compound & symmetry & system & functional & remark & result \\
\hline
orthorhombic MgRhCuZn & Pmmm & - & HSE06 & - & minimum optical phonon frequency ω_min at the Γ point (imaginary modes negative) 143.3 cm⁻¹ \\
rhombohedral BiInTe2 & R-3m & - & r2SCAN+rVV10 & - & V/N 32.8 Å³/atom \\
MgTi2O2(PO4)2 & P21/c & interstitial O, in the growth that favours it most & r2SCAN with HSE06 band edges & - & formation energy in the +1 charge state with the Fermi level at the valence band maximum 0.68 eV; formation energy in the 0 charge state with the Fermi level at the valence band maximum 2.64 eV; formation energy in the -1 charge state with the Fermi level at the valence band maximum 6.60 eV; formation energy in the -2 charge state with the Fermi level at the valence band maximum 9.03 eV \\
double perovskite LiLa2RuO6 & - & - & r2SCAN+U & - & enthalpy of formation -2.72 eV per atom \\
tetragonal TiPd9Al2 & P4/mmm & - & r2SCAN & - & Re(ε) at 633 nm -1.6; imaginary part of the dielectric constant at a wavelength of 633 nm 42 \\
triclinic Ge7Si25 & P1 & - & r2SCAN with spin–orbit coupling & The undoped crystal's own electrons and holes change the coefficient by 10 μV/K or more up to 10¹⁸ per cm³ at 600 K and up to 10¹⁹ at 900 K, and the second set's often at heavier doping and lower temperature too. Those values hang on the gap, and on giving electrons and holes the same relaxation time. r2SCAN usually makes a gap too narrow. HSE06 gives these bands a gap of 1.03 eV & σ/τ (undoped, best-conducting axis, 600 K) 0.016 ×10¹⁸ per Ω m s; σ/τ (undoped, best-conducting axis, 900 K) 0.26 ×10¹⁸ per Ω m s; undoped conductivity-to-relaxation-time ratio in the second most conductive principal direction at 600 K 0.014 ×10¹⁸ per Ω m s; undoped conductivity-to-relaxation-time ratio in the second most conductive principal direction at 900 K 0.23 ×10¹⁸ per Ω m s; undoped electrical conductivity over relaxation time along the third principal axis at 600 K 0.0091 ×10¹⁸ per Ω m s; undoped electrical conductivity over relaxation time along the third principal axis at 900 K 0.17 ×10¹⁸ per Ω m s \\
monoclinic K2Tb2ZrSe6 & C2/m & - & r2SCAN+rVV10 & - & density of states effective mass for electrons 1.2 mₑ; 300 K effective density of conduction-band states N_C 3.2e+19 cm⁻³; energy separation between the two lowest conduction bands 0.27 eV; valence-band hole effective mass 0.65 mₑ; valence-band density-of-states effective mass 1.3 mₑ; VB effective density of states at 300 K 3.6e+19 cm⁻³ \\
HfPdGe & F-43m & - & PET-OMat-S (machine-learned potential) & - & bulk modulus 129 GPa \\
Gd2Zn6Ge3 & P-62m & - & r2SCAN & - & ε_2^inter(0.5 eV) 11; ε_2^inter(0.75 eV) 17; ε_2^inter(1 eV) 24; ε_2^inter(1.25 eV) 22; ε_2^inter(1.5 eV) 28; ε_2^inter(2 eV) 34 \\
C14H14B2N2O12Pt & P-1 & - & r2SCAN+rVV10 & - & zz component of the N electric-field-gradient tensor in its principal axis system 1.67 ×10²¹ V/m²; nitrogen electric field gradient (EFG) asymmetry parameter 0.47; unsigned quadrupole coupling constant (QCC) of N 0.825 MHz; highest nuclear quadrupole resonance frequency of nitrogen 0.717 MHz; zz component of the B electric-field-gradient tensor in its principal axis system 2.96 ×10²¹ V/m²; boron electric field gradient (EFG) asymmetry parameter 0.29 \\
cubic Ru2HfGa(210) slab & Fm-3m & - & r2SCAN & - & workfunction 4.00 eV \\
SrZnOTe & P21 & In substituting for Zn, 1 in 8 & r2SCAN & - & net spin magnetic moment per cell 1 Bohr magnetons; maximum site-projected spin moment 0.142 Bohr magnetons \\
Hf2MoSi2 & C2/m & - & PET-OMat-S (machine-learned potential) & - & enthalpy of formation -0.64 eV per atom \\
rhombohedral Ta2V3Co & R-3m & - & r2SCAN & - & Re(ε) at 633 nm 0.58; imaginary part of the dielectric constant at a wavelength of 633 nm 38 \\
I4/mcm Ta5Ge3(110) on R-3 MgPdF6(01-12) & - & - & r2SCAN+rVV10 & - & shortest distance across the interface 1.94 Å; interface dipole potential -3.42 eV \\
orthorhombic YAlSe3 & Cmc21 & - & r2SCAN+rVV10 & - & zz component of the Y electric-field-gradient tensor in its principal axis system 2.80 ×10²¹ V/m²; yttrium electric field gradient (EFG) asymmetry parameter 0.65; zz component of the Al electric-field-gradient tensor in its principal axis system 1.15 ×10²¹ V/m²; aluminum electric field gradient (EFG) asymmetry parameter 0.52; unsigned quadrupole coupling constant (QCC) of Al 4.09 MHz; highest nuclear quadrupole resonance frequency of aluminum 1.17 MHz \\
orthorhombic Sr7GeN6 & Pbcn & Cr substitutional on Ge (Cr_Ge), μ_i fixed by the host's decomposition phases & r2SCAN with HSE06 band edges & further charges may be stable & formation energy in the +2 charge state with the Fermi level at the valence band maximum -2.40 eV; formation energy in the +1 charge state with the Fermi level at the valence band maximum -1.03 eV \\
orthorhombic ordered W0.5Mo0.5S2 & Amm2 & vacancy on the Mo sublattice (V_Mo) & r2SCAN+rVV10 with HSE06 band edges & further charges may be stable & charge-state transition level (-/0) referenced to the VBM 0.45 eV; charge-state transition level (-/0) under the CBM 1.08 eV; charge-state transition level (2-/-) referenced to the VBM 0.87 eV; charge-state transition level (2-/-) under the CBM 0.66 eV; charge-state transition level (3-/2-) referenced to the VBM 1.39 eV; charge-state transition level (3-/2-) under the CBM 0.14 eV \\
wurtzite-derived Mg2PN3(100) on zinc-blende aluminum antimonide (110) & - & - & r2SCAN+rVV10 & - & work of separation (WoS) 0.620 J/m²; shortest distance across the interface 1.91 Å; interface dipole potential -2.18 eV \\
tetragonal Al4PBiSb2 & I-42m & - & HSE06 & doubtful: it includes the strain energy of another functional's geometry & enthalpy of formation -0.27 eV per atom \\
cubic LiZnP & F-43m & - & r2SCAN & - & average ħω_LO 45 meV \\
ScSi on CdS(10-10) & - & - & r2SCAN with HSE06 band edges & this method failed a lab check: a barrier's change between two contacts on one III–V crystal; this method failed a lab check: a barrier's change between two nitrides or other such compounds on Si or Ge & electron Schottky barrier -0.15 eV; hole Schottky barrier 2.31 eV \\
tetragonal ThOs2Ge2 & I4/mmm & - & r2SCAN & - & Re(ε) at 633 nm 11; imaginary part of the dielectric constant at a wavelength of 633 nm 9.9 \\
BN0.969As0.031 & F-43m & randomly mixed alloy & r2SCAN & - & enthalpy of formation -1.17 eV per atom \\
tetragonal K2ZnP2O7 & P42/mnm & temp. 300 K & r2SCAN & - & lattice thermal conductivity 1.4 W m-1 K-1; k_L (no isotope scattering) 1.5 W m-1 K-1; phonon thermal conductivity for a grain size of 100 nm 1.2 W m-1 K-1; thermal diffusivity α (lattice only) 0.73 mm²/s; isochoric heat capacity Cv 1.99 MJ/(m³ K); heat-capacity-weighted phonon–phonon linewidth in per cent of frequency 4.7 \\
orthorhombic PtCo4Ni3 & Pmm2 & - & r2SCAN & - & V/N 11.4 Å³/atom \\
rhombohedral SrHfO3 & R-3c & neutral vacancy on the Sr sublattice (V_Sr), 30 atoms per supercell & r2SCAN & - & net spin magnetic moment per cell 2 Bohr magnetons \\
orthorhombic Mg2SiTe4 & Pnma & - & r2SCAN+rVV10 & - & E_hull 10 meV per atom; energy of cohesion 3.26 eV per atom; ρ_calc 4.69 g/cm^3; formation energy with SOC -0.612 eV per atom \\
hexagonal V6Sn2C & P-62m & - & r2SCAN & - & enthalpy of formation -0.20 eV per atom \\
rhombohedral ordered CdS0.2Te0.8 & R3m & -1.6% [1-100] uniaxial strain & Stillinger-Weber (force field) & - & E_strained − E_unstrained 1.547 meV per atom; uniaxial tensile stress (negative in compression) -0.950 GPa \\
monoclinic K2ScCrO4 & P2/m & - & r2SCAN+U & - & 2p-projected electron count per O site in the occupied bands 5.1; occupied O 2p band centre relative to the VBM -2.65 eV \\
cotunnite-type BaF2 & - & - & r2SCAN & - & rms displacement of Ba along the a axis at 298 K 0.098 Å; root mean square displacement (RMSD) of Ba along the crystallographic b axis at 298 K 0.101 Å; rms displacement of Ba along c at 298 K 0.096 Å; rms displacement of F along the a axis at 298 K 0.126 Å; root mean square displacement (RMSD) of F along the crystallographic b axis at 298 K 0.129 Å; rms displacement of F along c at 298 K 0.123 Å \\